DFT results

r²SCAN+U gives MgCrO$_4$ [No. 82] a cell volume V (Z = 2) of 274.1 Å³.

MACE-MPA-0 (machine-learned potential) gives Sc$_3$YAlN$_5$ [No. 160] a cell volume V (hexagonal axes, Z = 3) of 346.3 Å³ and a volume per atom of 11.54 Å³.

PBEsol gives BaPbGe$_2$O$_6$ [No. 225] a cell volume V (Z = 4) of 467.6 Å³.

PBE gives TiGeO$_4$ [No. 65] a cell volume V of 124.1 Å³ and a number of formula units Z of 2.

r²SCAN+rVV10 gives RbKLi$_2$Cl$_4$ [No. 82] a cell volume V of 404.5 Å³ and a number of atoms in the cell of 16.

PBEsol predicts that Ta$_2$NbW$_5$ [No. 38] has a cell volume V of 520.5 Å³, a number of formula units Z of 4 and a volume per atom of 16.26 Å³.

r2SCAN predicts that Li$_5$VSi$_2$O$_9$ [No. 1] has a cell volume V (17 atoms) of 182.9 Å³.

LDA predicts that Sc$_2$AlN$_3$ [No. 12] has a cell volume V of 239.8 Å³, a number of atoms in the cell of 24 and a volume per atom of 9.991 Å³.

r2SCAN predicts that CsSbF6 [R-3] has a cell volume V (hexagonal axes, Z = 3) of 433.4 Å³.

r2SCAN gives B2 NiAl [No. 221] a cell volume V (2 atoms) of 23.43 Å³.

HSE06 predicts that Sc$_3$AlO$_6$ [No. 146] has a cell volume V (hexagonal axes) of 322.8 Å³ and a number of atoms in the cell of 30.

r2SCAN gives V$_2$ZrTiSi$_4$ [No. 6] a cell volume V of 117.4 Å³, a number of formula units Z of 1 and a volume per atom of 14.67 Å³.

PBEsol gives high-temperature BaSiO$_3$ a cell volume V of 318.4 Å³, a number of atoms in the cell of 20 and a volume per atom of 15.92 Å³.

LDA gives simple cubic P a cell volume V of 14.00 Å³ and a number of atoms in the cell of 1.

r2SCAN predicts that LaMnSi [No. 129] has a cell volume V of 133.1 Å³ and a number of atoms in the cell of 6.

r2SCAN predicts that Sc$_2$NbO$_5$ [No. 60] has a cell volume V (Z = 8) of 833.9 Å³.